TaIrB in Pmma by r2SCAN -> reflectance at 450 nm 49 %, reflectance at 550 nm 51 %, reflectance at 633 nm 52 %, reflectance at 650 nm 52 %
Bi2AuCa4 in #166 by r2SCAN+rVV10 -> reflectance at 450 nm 55 %, reflectance at 550 nm 40 %, reflectance at 633 nm 34 %, reflectance at 650 nm 34 %
Cu6Ca2Ge5 in #139 by r2SCAN -> reflectance at 450 nm 33 %, reflectance at 550 nm 38 %, reflectance at 633 nm 64 %, reflectance at 650 nm 67 %
Ni2La2Ge3 in #63 by r2SCAN -> reflectance at 450 nm 47 %, reflectance at 550 nm 47 %, reflectance at 633 nm 50 %, reflectance at 650 nm 50 %
InCd2Pd in #194 by r2SCAN -> reflectance at 450 nm 69 %, reflectance at 550 nm 68 %, reflectance at 633 nm 67 %, reflectance at 650 nm 66 %
ScMgZrPd in P4mm by r2SCAN -> reflectance at 450 nm 60 %, reflectance at 550 nm 57 %, reflectance at 633 nm 62 %, reflectance at 650 nm 64 %
Ir3Ni2Mg3B in #189 by r2SCAN -> reflectance at 450 nm 52 %, reflectance at 550 nm 54 %, reflectance at 633 nm 55 %, reflectance at 650 nm 54 %
Zn4CuNi in #12 by r2SCAN -> reflectance at 450 nm 56 %, reflectance at 550 nm 49 %, reflectance at 633 nm 57 %, reflectance at 650 nm 60 %
TiIr3Zn2 in Cmmm by r2SCAN -> reflectance at 450 nm 52 %, reflectance at 550 nm 49 %, reflectance at 633 nm 50 %, reflectance at 650 nm 49 %
CaAu4In in Cmcm by r2SCAN -> reflectance at 450 nm 61 %, reflectance at 550 nm 72 %, reflectance at 633 nm 75 %, reflectance at 650 nm 75 %
ScZrSn in P4/nmm by r2SCAN -> reflectance at 450 nm 47 %, reflectance at 550 nm 56 %, reflectance at 633 nm 54 %, reflectance at 650 nm 54 %
MgSc4 in #139 by r2SCAN -> reflectance at 450 nm 48 %, reflectance at 550 nm 51 %, reflectance at 633 nm 54 %, reflectance at 650 nm 54 %
Ca3Ag4Ge4 in Immm by r2SCAN -> reflectance at 450 nm 44 %, reflectance at 550 nm 33 %, reflectance at 633 nm 32 %, reflectance at 650 nm 33 %
Zn7Au2 in #164 by r2SCAN -> reflectance at 450 nm 73 %, reflectance at 550 nm 74 %, reflectance at 633 nm 74 %, reflectance at 650 nm 74 %
Zn2Pd4HfMg in #123 by r2SCAN -> reflectance at 450 nm 40 %, reflectance at 550 nm 43 %, reflectance at 633 nm 53 %, reflectance at 650 nm 55 %
Bi4SeS2 in #166 by r2SCAN+rVV10 -> reflectance at 450 nm 53 %, reflectance at 550 nm 45 %, reflectance at 633 nm 42 %, reflectance at 650 nm 42 %
Sc4Ni3Zn in P4/mmm by r2SCAN -> reflectance at 450 nm 40 %, reflectance at 550 nm 35 %, reflectance at 633 nm 34 %, reflectance at 650 nm 35 %
Cu4Ca3Ge4 in #71 by r2SCAN -> reflectance at 450 nm 40 %, reflectance at 550 nm 46 %, reflectance at 633 nm 48 %, reflectance at 650 nm 48 %
V4Cr3Al in P4/mmm by r2SCAN -> reflectance at 450 nm 60 %, reflectance at 550 nm 56 %, reflectance at 633 nm 54 %, reflectance at 650 nm 53 %
IrThBC in #129 by r2SCAN -> reflectance at 450 nm 45 %, reflectance at 550 nm 44 %, reflectance at 633 nm 46 %, reflectance at 650 nm 46 %
In5Pd in #51 by r2SCAN -> reflectance at 450 nm 80 %, reflectance at 550 nm 80 %, reflectance at 633 nm 80 %, reflectance at 650 nm 80 %
InPtCoTi in #216 by r2SCAN -> reflectance at 450 nm 50 %, reflectance at 550 nm 51 %, reflectance at 633 nm 53 %, reflectance at 650 nm 52 %
Ni4InSn6 in I-42m by r2SCAN -> reflectance at 450 nm 55 %, reflectance at 550 nm 55 %, reflectance at 633 nm 57 %, reflectance at 650 nm 57 %
Zr2As5 in Cmcm by r2SCAN+rVV10 -> reflectance at 450 nm 51 %, reflectance at 550 nm 53 %, reflectance at 633 nm 54 %, reflectance at 650 nm 54 %